Computed values

When (H3O)Al(H5O2)F5·2H2O [Pc] is calculated with r2SCAN and r2SCAN+rVV10, the static dielectric constant is 8.4.
When monoclinic Zn3AsBr3 [Pm] is calculated with r2SCAN+rVV10 shifted to the HSE06 gap, the computed onset above band gap is 0.64 eV, the onset of direct absorption at 10 per μm is 3.78 eV, the direct absorption at 589 nm is 0.00 per μm and the efficiency of an ideal solar cell 0.5 μm thick by direct absorption is 11.6 %.